Calculated properties

When Ta2NbW2V4 [C2/m] is calculated with r2SCAN meta-GGA, the conventional cell volume (Z = 2) is 279.3 Å³.